Simulation summary

Calculations on La1 O7 Ta1 Y2 (Cmcm) with r2SCAN meta-GGA yield an electron effective mass of 1.60 electron masses.
With WC, we obtain for Hf1 Sc3 Zn4 (P4/mmm) a theoretical band gap of 0.00 eV.